First-principles data

We ran r2SCAN+rVV10 on Rb4MnPu3S8 (space group R-3m) and found that its computed band gap of the insulating spin channel is 2.34 eV. We ran r2SCAN+rVV10 on Rb4CaCe3S8 (space group R-3m) and found that its computed band gap of the insulating spin channel is 2.73 eV. We ran r2SCAN on Am2PoO2 (space group I4/mmm) and found that its computed band gap of the insulating spin channel is 2.54 eV. When Cd₂RhO₄ (cadmium rhodium oxide) (space group Pbam, #55) is calculated with r2SCAN, the computed band gap of the insulating spin channel is 1.46 eV. We ran r2SCAN on IrPdTeO₆ (space group P3̄1c, #163) and found that its computed band gap of the insulating spin channel is 0.52 eV. When Cs₃Eu₄Cl₁₂ (cesium europium chloride) (space group Im3̄, #204) is calculated with r2SCAN+rVV10, the computed band gap of the insulating spin channel is 6.15 eV. We ran r2SCAN+U+rVV10 on Cs3AgMn2Cl9 (space group P-3m1) and found that its computed band gap of the insulating spin channel is 4.33 eV.